Computed values

crystal	space group	case	functional	remark	result
monoclinic Cs2Li2ThO4	C2/m	-	PBEsol	-	lowest optical phonon at the zone centre (negative if imaginary) 38.96 cm⁻¹; mean electronic relative permittivity 3.888; long-wavelength refractive index (mean over directions) 1.972
C6H14I4N2O2Zn	P-1	-	r²SCAN+rVV10	-	mean Bader charge (N) -1.18 e; mean Bader charge (H) 0.41 e; mean Bader charge (Zn) 0.80 e; mean Bader charge (C) 0.09 e; mean Bader charge (O) -1.23 e; mean Bader charge (I) -0.57 e
hexagonal antimony(V) chloride (SbCl5)	P6_3/mmc	-	r²SCAN+rVV10	-	mean Bader charge (Sb) 2.33 e; mean Bader charge (Cl) -0.47 e
orthorhombic Hf2Cu3Ga4	Cmce	-	r2SCAN	-	electrons per atom (filled shells, Ga 4p) 2.5; band centre from the Fermi level (filled shells, Ga 4p) -3.60 eV
rhombohedral TiTaNb2C3	R3m	-	PBEsol	without LO-TO splitting	highest zone-center phonon frequency 679 cm⁻¹
a-Si0.7Er0.3O1.85/4H-SiC interface	-	-	r²SCAN with hybrid band edges	a learned potential made the glass; 4f levels left out	hole barrier 2.549 eV
orthorhombic Bi2Fe4O9	Pbam	temperature: 600 K	r²SCAN+U	-	frequency below which heat is carried (50%) 38 cm-1; frequency below which heat is carried (90%) 256 cm-1
InSe (0001) [P6_3/mmc]/MnTe (0001) [P6_3/mmc] heterostructure	-	-	r²SCAN+rVV10 with HSE06 band edges	-	valence offset (film less substrate) -0.153 eV; conduction offset (film less substrate) -0.0958 eV